DFT results

Crystal	Space group	Theory	Result
RbCaMn2Br8	P-3	r2SCAN+U+rVV10	Ca quadrupolar coupling constant C$_{Q}$ (absolute value) 0.587 MHz; highest nuclear quadrupole resonance frequency of calcium 0.126 MHz; V$_{zz}$(Mn) -0.25 ×10²¹ V/m²; quadrupole asymmetry parameter for manganese 0.00; Mn quadrupolar coupling constant C$_{Q}$ (absolute value) 1.97 MHz; highest nuclear quadrupole resonance frequency of manganese 0.591 MHz
Rb$_{2}$NiMnS$_{4}$	Fddd	r2SCAN+rVV10	Ni quadrupolar coupling constant C$_{Q}$ (absolute value) 5.50 MHz; highest nuclear quadrupole resonance frequency of nickel 2.94 MHz; V$_{zz}$(Mn) -1.19 ×10²¹ V/m²; quadrupole asymmetry parameter for manganese 0.36; Mn quadrupolar coupling constant C$_{Q}$ (absolute value) 9.52 MHz; highest nuclear quadrupole resonance frequency of manganese 2.79 MHz
ScIr$_{2}$Ga$_{2}$	P4/mbm	r2SCAN	Ga quadrupolar coupling constant C$_{Q}$ (absolute value) 15.3 MHz; highest nuclear quadrupole resonance frequency of gallium 8.65 MHz
CsKBr2F2	I4mm	r2SCAN+rVV10	K quadrupolar coupling constant C$_{Q}$ (absolute value) 1.62 MHz; highest nuclear quadrupole resonance frequency of potassium 0.808 MHz
La$_{2}$ScAgO	P4/mmm	r2SCAN	O quadrupolar coupling constant C$_{Q}$ (absolute value) 1.59 MHz; highest nuclear quadrupole resonance frequency of oxygen 0.477 MHz
BaCaGeO$_{4}$	P2$_{1}$/m	r2SCAN	Ca quadrupolar coupling constant C$_{Q}$ (absolute value) 2.11 MHz; highest nuclear quadrupole resonance frequency of calcium 0.438 MHz; V$_{zz}$(Ge) 3.37 ×10²¹ V/m²; quadrupole asymmetry parameter for germanium 0.90; Ge quadrupolar coupling constant C$_{Q}$ (absolute value) 16.0 MHz; highest nuclear quadrupole resonance frequency of germanium 2.48 MHz
Mn$_{2}$CuGa$_{4}$	I4/mmm	r2SCAN	Cu quadrupolar coupling constant C$_{Q}$ (absolute value) 2.25 MHz; highest nuclear quadrupole resonance frequency of copper 1.13 MHz; V$_{zz}$(Ga) 8.72 ×10²¹ V/m²; quadrupole asymmetry parameter for gallium 0.80; Ga quadrupolar coupling constant C$_{Q}$ (absolute value) 36.0 MHz; highest nuclear quadrupole resonance frequency of gallium 19.9 MHz
TlInBrCl	R3m	r2SCAN+rVV10	Cl quadrupolar coupling constant C$_{Q}$ (absolute value) 1.30 MHz; highest nuclear quadrupole resonance frequency of chlorine 0.649 MHz
BiMnSnO$_{6}$	Pc	r2SCAN+U	Mn quadrupolar coupling constant C$_{Q}$ (absolute value) 55.9 MHz; highest nuclear quadrupole resonance frequency of manganese 15.9 MHz; V$_{zz}$(Sn) 7.75 ×10²¹ V/m²; quadrupole asymmetry parameter for tin 0.96
SrTaTeO6	P-31c	r2SCAN	O quadrupolar coupling constant C$_{Q}$ (absolute value) 4.81 MHz; highest nuclear quadrupole resonance frequency of oxygen 1.43 MHz
Mg$_{6}$MnN$_{5}$	P6$_{3}$/mcm	r2SCAN	Mn quadrupolar coupling constant C$_{Q}$ (absolute value) 6.49 MHz; highest nuclear quadrupole resonance frequency of manganese 1.95 MHz
CoSbTe	P2$_{1}$3	r2SCAN	Sb quadrupolar coupling constant C$_{Q}$ (absolute value) 401 MHz; highest nuclear quadrupole resonance frequency of antimony 120 MHz; V$_{zz}$(Te) 11.5 ×10²¹ V/m²; quadrupole asymmetry parameter for tellurium 0.00
Zr$_{2}$Ti$_{3}$Ru	R$\bar{3}$m	r2SCAN	Ti quadrupolar coupling constant C$_{Q}$ (absolute value) 12.9 MHz; highest nuclear quadrupole resonance frequency of titanium 2.53 MHz; V$_{zz}$(Ru) 15.3 ×10²¹ V/m²; quadrupole asymmetry parameter for ruthenium 0.00; Ru quadrupolar coupling constant C$_{Q}$ (absolute value) 171 MHz; highest nuclear quadrupole resonance frequency of ruthenium 51.2 MHz
SrMnGe$_{3}$	P6$_{3}$/mmc	r2SCAN	Mn quadrupolar coupling constant C$_{Q}$ (absolute value) 10.7 MHz; highest nuclear quadrupole resonance frequency of manganese 3.22 MHz; V$_{zz}$(Ge) 1.83 ×10²¹ V/m²; quadrupole asymmetry parameter for germanium 0.93; Ge quadrupolar coupling constant C$_{Q}$ (absolute value) 8.67 MHz; highest nuclear quadrupole resonance frequency of germanium 1.34 MHz
Hf$_{6}$RuZn	I4/mmm	r2SCAN	Zn quadrupolar coupling constant C$_{Q}$ (absolute value) 8.73 MHz; highest nuclear quadrupole resonance frequency of zinc 2.62 MHz
CaMgRhIn$_{3}$	Pmma	r2SCAN	Mg quadrupolar coupling constant C$_{Q}$ (absolute value) 16.5 MHz; highest nuclear quadrupole resonance frequency of magnesium 4.94 MHz; V$_{zz}$(Rh) 6.35 ×10²¹ V/m²; quadrupole asymmetry parameter for rhodium 0.23
NaLiGe$_{4}$O$_{9}$	Pca2$_{1}$	r2SCAN	Li quadrupolar coupling constant C$_{Q}$ (absolute value) 0.219 MHz; highest nuclear quadrupole resonance frequency of lithium 0.120 MHz
Nb$_{3}$Fe$_{5}$Co$_{3}$Al	P3m1	r2SCAN	Al quadrupolar coupling constant C$_{Q}$ (absolute value) 0.643 MHz; highest nuclear quadrupole resonance frequency of aluminum 0.193 MHz
SrCaZnSbAs	Cmc21	r2SCAN+rVV10	Ca quadrupolar coupling constant C$_{Q}$ (absolute value) 1.41 MHz; highest nuclear quadrupole resonance frequency of calcium 0.292 MHz; V$_{zz}$(Zn) 2.67 ×10²¹ V/m²; quadrupole asymmetry parameter for zinc 0.52; Zn quadrupolar coupling constant C$_{Q}$ (absolute value) 7.87 MHz; highest nuclear quadrupole resonance frequency of zinc 2.25 MHz
thortveitite-type dicalcium diarsenate	-	r2SCAN	As quadrupolar coupling constant C$_{Q}$ (absolute value) 122 MHz; highest nuclear quadrupole resonance frequency of arsenic 60.9 MHz
C$_{8}$H$_{8}$F$_{4}$I$_{2}$N$_{2}$	P2$_{1}$/c	r2SCAN+rVV10	I quadrupolar coupling constant C$_{Q}$ (absolute value) 2067 MHz; highest nuclear quadrupole resonance frequency of iodine 620 MHz
BaSrIn	I4mm	r2SCAN	Sr quadrupolar coupling constant C$_{Q}$ (absolute value) 19.2 MHz; highest nuclear quadrupole resonance frequency of strontium 3.20 MHz
BiAlBr6	P-1	r2SCAN+rVV10	Al quadrupolar coupling constant C$_{Q}$ (absolute value) 3.30 MHz; highest nuclear quadrupole resonance frequency of aluminum 0.976 MHz
CsLuF4	Cmcm	r2SCAN	Lu quadrupolar coupling constant C$_{Q}$ (absolute value) 1582 MHz; highest nuclear quadrupole resonance frequency of lutetium 339 MHz
rhombohedral VKRb<sub>2</sub>I<sub>6</sub>	R-3	r2SCAN+U+rVV10	K quadrupolar coupling constant C$_{Q}$ (absolute value) 1.07 MHz; highest nuclear quadrupole resonance frequency of potassium 0.536 MHz; V$_{zz}$(V) 6.92 ×10²¹ V/m²; quadrupole asymmetry parameter for vanadium 0.00; V quadrupolar coupling constant C$_{Q}$ (absolute value) 8.70 MHz; highest nuclear quadrupole resonance frequency of vanadium 1.87 MHz
Y$_{2}$Fe$_{5}$Ni$_{3}$B$_{2}$	P6mm	r2SCAN	B quadrupolar coupling constant C$_{Q}$ (absolute value) 0.265 MHz; highest nuclear quadrupole resonance frequency of boron 0.133 MHz
FrCaBiCl$_{6}$	P312	r2SCAN+rVV10	Cl quadrupolar coupling constant C$_{Q}$ (absolute value) 16.0 MHz; highest nuclear quadrupole resonance frequency of chlorine 8.22 MHz
TaPd$_{2}$Cu	I4/mmm	r2SCAN	Pd quadrupolar coupling constant C$_{Q}$ (absolute value) 34.2 MHz; highest nuclear quadrupole resonance frequency of palladium 10.3 MHz; V$_{zz}$(Cu) -1.10 ×10²¹ V/m²; quadrupole asymmetry parameter for copper 0.00; Cu quadrupolar coupling constant C$_{Q}$ (absolute value) 5.88 MHz; highest nuclear quadrupole resonance frequency of copper 2.94 MHz
CaCuSn	P$\bar{6}$m2	r2SCAN	Cu quadrupolar coupling constant C$_{Q}$ (absolute value) 42.7 MHz; highest nuclear quadrupole resonance frequency of copper 21.4 MHz; V$_{zz}$(Sn) 22.3 ×10²¹ V/m²; quadrupole asymmetry parameter for tin 0.00
Mg$_{2}$InGa$_{3}$	C2/c	r2SCAN	In quadrupolar coupling constant C$_{Q}$ (absolute value) 40.3 MHz; highest nuclear quadrupole resonance frequency of indium 6.65 MHz
BaBi$_{2}$Sb	C2/m	r2SCAN+rVV10	Bi quadrupolar coupling constant C$_{Q}$ (absolute value) 547 MHz; highest nuclear quadrupole resonance frequency of bismuth 90.2 MHz; V$_{zz}$(Sb) -46.0 ×10²¹ V/m²; quadrupole asymmetry parameter for antimony 0.17; Sb quadrupolar coupling constant C$_{Q}$ (absolute value) 604 MHz; highest nuclear quadrupole resonance frequency of antimony 180 MHz
RuIr$_{6}$Ga	P4/mmm	r2SCAN	Ga quadrupolar coupling constant C$_{Q}$ (absolute value) 1.03 MHz; highest nuclear quadrupole resonance frequency of gallium 0.516 MHz